Calculated properties

r²SCAN run on LaRhGa11 (C2/m) finished: colour CIELAB (L*) = 87, colour CIELAB (a*) = 2, colour CIELAB (b*) = 0.00, colour CIELAB (C*) = 2
r²SCAN run on TiV5Ga2 (P-4m2, no. 115) finished: colour CIELAB (L*) = 80, colour CIELAB (a*) = -2, colour CIELAB (b*) = 1, colour CIELAB (C*) = 2
r²SCAN run on Zr3IrGa5 (P-62m, no. 189) finished: colour CIELAB (L*) = 77, colour CIELAB (a*) = -2, colour CIELAB (b*) = 1, colour CIELAB (C*) = 2
r²SCAN run on Ba3InAlSn2 (Imm2, no. 44) finished: colour CIELAB (L*) = 73, colour CIELAB (a*) = -2, colour CIELAB (b*) = -1, colour CIELAB (C*) = 2